According to r²SCAN, Pt2Zr2Sc (P4/mbm) has an E above hull of 81 meV atom⁻¹, an E_coh of 6.34 eV per atom, a total density of states (TDOS) at EF of 0.77 per eV per atom, an unrenormalised electronic heat capacity coefficient of 9.05 mJ/(mol K²), a mass density of 10.33 g/cm3 and a spin-orbit-corrected formation energy per atom of -0.987 eV per atom.
At the r²SCAN level, ZnAu2Pd5 (I4/mmm) shows an E above hull of 26 meV atom⁻¹, an E_coh of 3.81 eV per atom, a total density of states (TDOS) at EF of 0.63 per eV per atom, an unrenormalised electronic heat capacity coefficient of 11.84 mJ/(mol K²), a mass density of 13.41 g/cm3 and a spin-orbit-corrected formation energy per atom of -0.218 eV per atom.
According to r²SCAN, ZnCo2Ta2 (P4/mbm) has an E above hull of 107 meV atom⁻¹, an E_coh of 5.46 eV per atom, a total density of states (TDOS) at EF of 0.35 per eV per atom, an unrenormalised electronic heat capacity coefficient of 4.15 mJ/(mol K²), a mass density of 12.74 g/cm3 and a spin-orbit-corrected formation energy per atom of -0.096 eV per atom.
According to r²SCAN, Sc5Ag4Zn (P4/mmm) has an E above hull of 0.0 meV atom⁻¹, an E_coh of 3.60 eV per atom, a total density of states (TDOS) at EF of 0.69 per eV per atom, an unrenormalised electronic heat capacity coefficient of 16.3 mJ/(mol K²) and a mass density of 6.11 g/cm3.
At the r²SCAN level, Au6ScY5 (Immm) shows an E above hull of 43 meV atom⁻¹, an E_coh of 4.66 eV per atom, a total density of states (TDOS) at EF of 0.53 per eV per atom, an unrenormalised electronic heat capacity coefficient of 15.1 mJ/(mol K²), a mass density of 10.32 g/cm3 and a spin-orbit-corrected formation energy per atom of -0.929 eV per atom.
According to r²SCAN, IrRuScSi (F-43m) has an E above hull of 43 meV atom⁻¹, an E_coh of 6.42 eV per atom, a total density of states (TDOS) at EF of 0.018 per eV per atom, an unrenormalised electronic heat capacity coefficient of 0.16 mJ/(mol K²), a mass density of 10.75 g/cm3 and a spin-orbit-corrected formation energy per atom of -0.876 eV per atom.
At the r²SCAN level, SnAlSr2 (P21/m) shows an E above hull of 60 meV atom⁻¹, an E_coh of 3.16 eV per atom, a total density of states (TDOS) at EF of 0.48 per eV per atom, an unrenormalised electronic heat capacity coefficient of 4.48 mJ/(mol K²), a mass density of 3.90 g/cm3 and a spin-orbit-corrected formation energy per atom of -0.552 eV per atom.
At the r²SCAN level, Pa3Cs4O10 (I4/mmm) shows an E above hull of 24 meV atom⁻¹, an E_coh of 5.98 eV per atom, a total density of states (TDOS) at EF of 0.39 per eV per atom, an unrenormalised electronic heat capacity coefficient of 15.5 mJ/(mol K²), a mass density of 7.12 g/cm3 and a spin-orbit-corrected formation energy per atom of -3.062 eV per atom.
At the r²SCAN+rVV10 level, Tl3Cr2NpSe6 (C2/m) shows an E above hull of 36 meV atom⁻¹, an E_coh of 3.87 eV per atom, a total density of states (TDOS) at EF of 0.18 per eV per atom, an unrenormalised electronic heat capacity coefficient of 5.2 mJ/(mol K²), a mass density of 7.86 g/cm3 and a spin-orbit-corrected formation energy per atom of -0.856 eV per atom.
According to r²SCAN, AgZnCr4Se8 (F-43m) has an E above hull of 6 meV atom⁻¹, an E_coh of 3.51 eV per atom, a total density of states (TDOS) at EF of 0.37 per eV per atom, an unrenormalised electronic heat capacity coefficient of 12.2 mJ/(mol K²) and a mass density of 5.64 g/cm3.
At the r²SCAN level, CuPd8Ge2 (Immm) shows an E above hull of 27 meV atom⁻¹, an E_coh of 4.36 eV per atom, a total density of states (TDOS) at EF of 0.39 per eV per atom, an unrenormalised electronic heat capacity coefficient of 10.2 mJ/(mol K²) and a mass density of 10.8 g/cm3.
At the r²SCAN+rVV10 level, RaAuAmSe3 (Cmcm) shows an E above hull of 0.0 meV atom⁻¹, an E_coh of 4.27 eV per atom, a total density of states (TDOS) at EF of 0.57 per eV per atom, an unrenormalised electronic heat capacity coefficient of 8.10 mJ/(mol K²), a mass density of 8.95 g/cm3 and a spin-orbit-corrected formation energy per atom of -1.573 eV per atom.